Simulation summary

Calculations on Sr3Pt8In in R3m with r2SCAN yield a ΔE<sub>hull</sub> of 13 meV per atom, a cohesive energy E<sub>c</sub> of 5.27 eV per atom, an electronic DOS g(E<sub>F</sub>) of 0.37 per eV per atom, a bare electronic specific heat coefficient γ of 10.4 mJ/(mol K²), a crystallographic density D<sub>x</sub> of 13.82 g/cc and a ΔE<sub>f</sub> with SOC of -0.792 eV per atom.
With r2SCAN, we obtain for WMg<sub>3</sub>N<sub>3</sub> in Cmcm a phonon entropy at 50 K of 4.9 J/(mol K), a phonon entropy at 100 K of 23.1 J/(mol K), a phonon entropy at 200 K of 73.5 J/(mol K), a phonon entropy at 298 K of 119.7 J/(mol K), a phonon entropy at 600 K of 224.0 J/(mol K) and a phonon entropy at 1000 K of 308.7 J/(mol K).